DFT results

Task: estimate the r2SCAN+U result for orthorhombic CsSr$_{2}$NpO$_{5}$ (Immm).
Answer: largest spin moment within a sphere 1.83 μB

Q: What does r2SCAN+U give for monoclinic Na$_{5}$UO$_{5}$ (C2/m)?
A: The largest spin moment within a sphere is 0.90 μB.

Q: What does r2SCAN+U give for orthorhombic CuPdO$_{2}$ (Pmna)?
A: The largest spin moment within a sphere is 0.64 μB and the best other order less best altermagnet is -5.4 meV per magnetic atom.

Task: estimate the r2SCAN+U result for V3OF5 (C2/m).
Answer: largest spin moment within a sphere 2.23 μB

Q: What does r2SCAN+U+rVV10 give for alpha-MoCl$_{3}$ (C2/m)?
A: The largest spin moment within a sphere is 2.13 μB.

Q: What does r2SCAN give for hexagonal PuSi$_{2}$ (P6/mmm)?
A: The largest spin moment within a sphere is 4.96 μB.

Task: estimate the r2SCAN result for monoclinic Ni$_{3}$GeSe$_{2}$S$_{2}$ (C2).
Answer: largest spin moment within a sphere 0.98 μB

Task: estimate the r2SCAN result for tetragonal Mg$_{8}$Co (I4/mmm).
Answer: largest spin moment within a sphere 1.63 μB

Q: What does r2SCAN+U give for monoclinic Cu$_{3}$(PO$_{4}$)$_{2}$·H$_{2}$O (C2/c)?
A: The largest spin moment within a sphere is 0.76 μB and the best other order less best altermagnet is -0.9 meV per magnetic atom.

Task: estimate the r2SCAN result for monoclinic Sc$_{6}$SnS$_{3}$ (P2$_{1}$/m).
Answer: largest spin moment within a sphere 0.24 μB

Q: What does r2SCAN give for hexagonal CeMgTl (P-62m)?
A: The largest spin moment within a sphere is 1.09 μB.

Q: What does r2SCAN give for TiV2Se4 (C2/m)?
A: The largest spin moment within a sphere is 2.10 μB.